According to r2SCAN+rVV10, a-In2O3-MgO-GeO2 (molar ratio 49.3:43.3:7.5) (remark: a learned potential made the glass) has an electronic dielectric constant of 4.04 and a static dielectric constant of 14.1. At the r2SCAN+rVV10 level, a-Al2O3-TiO2-BaO (molar ratio 51.5:28.8:19.7) (remark: a learned potential made the glass) shows an electronic dielectric constant of 3.23 and a static dielectric constant of 11.1.